FePdF5 (iron palladium fluoride) in Pnna by r2SCAN -> formation energy from the elements -2.07 eV per atom
ordered Cs0.5Rb0.5CrCl3 in P2_1 by r2SCAN+rVV10 -> theoretical density 3.31 g/cm^3, ΔE vs. competing phases 30 meV atom⁻¹, cohesion energy 3.54 eV per atom
BeZn2S2Se in P3m1 by PBEsol -> CBM effective mass 0.18 m0
NiReCl6 (nickel rhenium chloride) in Fdd2 by r2SCAN+rVV10 -> cell volume per atom 22.6 Å³ per atom
Ta2NbB6 in R-3m by PBE -> formation energy from the elements -0.69 eV per atom
ordered Al0.5In0.5Sb in P-4m2 by PET-OMAD-S (machine-learned potential) -> transverse sound velocity vt of the polycrystalline aggregate 2.182 km/s, Debye temperature derived from elastic moduli 228.6 K
LiGeP in P6_3mc by rev-vdW-DF2 -> theoretical density 3.23 g/cm^3
AgVCl6 (silver vanadium chloride) in R-3 by the Wannier-Mott model (on r2SCAN's masses and permittivity) -> computed exciton binding energy included in the optical gap 0.03 eV
LaGd3O4Br4 in Amm2 by r2SCAN+D3 -> formation energy from the elements -3.23 eV per atom
CaPtSi (calcium platinum silicide) in P2_1/c by r2SCAN -> fraction of incident solar radiation absorbed by a flat surface 47 %, localised surface plasmon Q factor (−ε1/ε2) for 532 nm light 0.00, reflectivity R(λ = 532 nm) 49 %, luminous transmittance in daylight (10 nm film) 28 %, reflectance difference between polarizations at 532 nm 4 points
Ga2AlAs2Sb in I-4m2 by PBE -> harmonic mean of the directional hole effective masses 0.083 m0
Bi2Te2S in R-3m, sheet, 2 layers by PBE+D3(BJ) -> cleavage energy Ecl 0.43 J/m2
EuGa2 in Imma by PBE -> formation energy from the elements -0.58 eV per atom
CuAl2-type AgIn2 by PBEsol -> a-axis lattice constant 6.791 Å, unit-cell parameter c 5.667 Å, theoretical density 8.578 g/cm^3, mean NN distance 2.900 Å [expt.: a = 6.883, c = 5.615 Å (CuAl2 type)]
Ba3Pb2Br10 (barium lead bromide) in Pnma by HSE06 -> computed lowest direct bandgap 4.62 eV
AlBPSb in P3m1 by r2SCAN (remark: without LO-TO splitting) -> highest phonon wavenumber at q = 0 (without LO–TO splitting) 657 cm⁻¹